{"formula": "ε-Co3N", "xc": "DFT-r2SCAN", "nearest neighbours (Co–N) [Å]": 1.87}